Computed values

## Co2HfSi2 in I4/mmm
MS2 results
unit cell volume (Z = 2): 129.0 Å³

## sodium peroxide in No. 189
r²SCAN0 results
unit cell volume (Z = 3): 142.3 Å³
volume per atom: 11.86 Å³

## In$_{2}$S$_{2}$Te in No. 109
SevenNet-0 (machine-learned potential) results
unit cell volume (20 atoms): 685.4 Å³

## Ta3Nb in Fm-3m
r2SCAN results
unit cell volume: 290.5 Å³
number of formula units Z: 4

## Sn$_{2}$ZrS$_{3}$Te$_{3}$ in No. 156
r²SCAN+rVV10 results
unit cell volume (9 atoms): 247.5 Å³

## Ta$_{4}$CN$_{3}$ in No. 164
PBEsol results
unit cell volume (Z = 1): 86.38 Å³
volume per atom: 10.80 Å³

## Mg$_{3}$CdZn$_{2}$O$_{6}$ in No. 8
MACE-MPA-0 (machine-learned potential) results
unit cell volume: 310.7 Å³
number of formula units Z: 2

## CeCu2Si2 in No. 139
LDA results
unit cell volume: 153.9 Å³
number of formula units Z: 2
volume per atom: 15.39 Å³

## AgAlSe2 in R-3m
r²SCAN-L results
unit cell volume (hexagonal axes): 279.2 Å³
number of atoms in the cell: 12

## PbGe$_{3}$ in No. 122
r2SCAN results
unit cell volume (16 atoms): 430.9 Å³

## PdNiAuIn in Pmmm
vdW-DF2 results
unit cell volume (Z = 1): 71.50 Å³

## CdZn$_{2}$Se$_{3}$ in No. 9
r2SCAN results
unit cell volume: 590.3 Å³
number of atoms in the cell: 24

## Ti$_{3}$W in No. 63
r2SCAN results
unit cell volume (Z = 4): 264.5 Å³
volume per atom: 16.53 Å³

## BaSrHfTiO6 in Pmmm
r2SCAN results
unit cell volume: 132.5 Å³
number of atoms in the cell: 10
volume per atom: 13.25 Å³

## Sn$_{2}$Pb$_{2}$SeTe$_{3}$ in No. 139
PET-OMAD-S (machine-learned potential) results
unit cell volume: 499.2 Å³
number of formula units Z: 2

## Cd$_{3}$ZnS$_{4}$ in No. 121
HSE06 results
unit cell volume: 383.6 Å³
number of formula units Z: 2
volume per atom: 23.97 Å³